* Y5C3As (space group Cmcm): DFT (r2SCAN) magnetic moment 0.00 μB per formula unit